Calculated properties

Sr4Mg3Al5 (P63/mmc) by r2SCAN meta-GGA (remark: metallic, and in good metals electrons carry most of the heat) → bulk over shear modulus 1.27, longitudinal sound speed 5.18 km/s, transverse sound speed 3.21 km/s, mean sound speed 3.54 km/s, Debye temperature 354 K, minimum lattice thermal conductivity 0.73 W/(m K)
Zr2Rh3Au (P-3m1) by r2SCAN meta-GGA (remark: metallic, and in good metals electrons carry most of the heat) → bulk over shear modulus 3.92, longitudinal sound speed 4.76 km/s, transverse sound speed 2.07 km/s, mean sound speed 2.34 km/s, Debye temperature 273 K, minimum lattice thermal conductivity 0.76 W/(m K)
VHfLa₂N₅ (Cmc2₁, #36) by r2SCAN meta-GGA → bulk over shear modulus 2.21, longitudinal sound speed 5.45 km/s, transverse sound speed 2.90 km/s, mean sound speed 3.24 km/s, Debye temperature 397 K, minimum lattice thermal conductivity 1.1 W/(m K)
NbW4Mo (C2/m) by r2SCAN meta-GGA (remark: metallic, and in good metals electrons carry most of the heat) → bulk over shear modulus 2.13, longitudinal sound speed 5.43 km/s, transverse sound speed 2.92 km/s, mean sound speed 3.26 km/s, Debye temperature 384 K, minimum lattice thermal conductivity 0.98 W/(m K)
MnCrTi (Imma, #74) by r2SCAN meta-GGA (remark: metallic, and in good metals electrons carry most of the heat) → bulk over shear modulus 1.76, longitudinal sound speed 6.20 km/s, transverse sound speed 3.52 km/s, mean sound speed 3.92 km/s, Debye temperature 492 K, minimum lattice thermal conductivity 1.3 W/(m K)
IrRuCa₂O₆ (C2/m, #12) by r2SCAN meta-GGA → bulk over shear modulus 2.03, longitudinal sound speed 6.49 km/s, transverse sound speed 3.54 km/s, mean sound speed 3.95 km/s, Debye temperature 525 K, minimum lattice thermal conductivity 1.5 W/(m K)
Al₂Ru₂La₂C (C2/m, #12) by r2SCAN meta-GGA (remark: metallic, and in good metals electrons carry most of the heat) → bulk over shear modulus 2.06, longitudinal sound speed 4.46 km/s, transverse sound speed 2.42 km/s, mean sound speed 2.70 km/s, Debye temperature 295 K, minimum lattice thermal conductivity 0.70 W/(m K)
ScAgP₂S₆ (P3̄1c, #163) by r2SCAN+rVV10 → bulk over shear modulus 1.80, longitudinal sound speed 4.11 km/s, transverse sound speed 2.33 km/s, mean sound speed 2.59 km/s, Debye temperature 278 K, minimum lattice thermal conductivity 0.64 W/(m K)
Sn₂Pd₄Ca (I4/mcm, #140) by r2SCAN meta-GGA (remark: metallic, and in good metals electrons carry most of the heat) → bulk over shear modulus 4.80, longitudinal sound speed 4.15 km/s, transverse sound speed 1.68 km/s, mean sound speed 1.90 km/s, Debye temperature 210 K, minimum lattice thermal conductivity 0.58 W/(m K)
Ba2P7Br (P21/m) by r2SCAN+rVV10 → bulk over shear modulus 1.81, longitudinal sound speed 4.04 km/s, transverse sound speed 2.28 km/s, mean sound speed 2.53 km/s, Debye temperature 256 K, minimum lattice thermal conductivity 0.55 W/(m K)
CoAgF₆ (P1̄, #2) by r2SCAN+U+rVV10 → bulk over shear modulus 1.81, longitudinal sound speed 3.75 km/s, transverse sound speed 2.12 km/s, mean sound speed 2.35 km/s, Debye temperature 302 K, minimum lattice thermal conductivity 0.82 W/(m K)
Al₃Ir₂NiTiZr₂ (Amm2, #38) by r2SCAN meta-GGA (remark: metallic, and in good metals electrons carry most of the heat) → bulk over shear modulus 2.27, longitudinal sound speed 5.59 km/s, transverse sound speed 2.95 km/s, mean sound speed 3.30 km/s, Debye temperature 388 K, minimum lattice thermal conductivity 1.0 W/(m K)
Ga₄Pt₃PdCa₂ (P4̄m2, #115) by r2SCAN meta-GGA (remark: metallic, and in good metals electrons carry most of the heat) → bulk over shear modulus 5.12, longitudinal sound speed 3.81 km/s, transverse sound speed 1.50 km/s, mean sound speed 1.70 km/s, Debye temperature 191 K, minimum lattice thermal conductivity 0.54 W/(m K)
Y₂B₄C (Immm, #71) by r2SCAN meta-GGA (remark: metallic, and in good metals electrons carry most of the heat) → bulk over shear modulus 1.25, longitudinal sound speed 8.49 km/s, transverse sound speed 5.29 km/s, mean sound speed 5.83 km/s, Debye temperature 765 K, minimum lattice thermal conductivity 2.1 W/(m K)
natrochalcite-type Mo₂Co₂NaO₁₀H₃ by r2SCAN+U → bulk over shear modulus 1.92, longitudinal sound speed 5.17 km/s, transverse sound speed 2.87 km/s, mean sound speed 3.19 km/s, Debye temperature 424 K, minimum lattice thermal conductivity 1.2 W/(m K)
terbium gallium garnet (Ga₅Tb₃O₁₂) by r2SCAN meta-GGA → bulk over shear modulus 1.98, longitudinal sound speed 6.42 km/s, transverse sound speed 3.53 km/s, mean sound speed 3.93 km/s, Debye temperature 517 K, minimum lattice thermal conductivity 1.5 W/(m K)